DFT results

crystal  symmetry  case  method  result
Al4SbAs3  P-43m  C on Sb's site, in the growth that favours it most  r2SCAN+rVV10 with HSE06 band edges  E_f(q = 0, E_F = E_VBM) 1.59 eV; E_f(q = -1, E_F = E_VBM) 1.67 eV
triclinic Rb2SSb2Se3  P1, no. 1  Te(Sb) center, site 1a at 0.57 0.44 0.99, in the growth that favours it most  r2SCAN+rVV10 with HSE06 band edges  E_f(q = +1, E_F = E_VBM) -0.51 eV; E_f(q = -1, E_F = E_VBM) 1.40 eV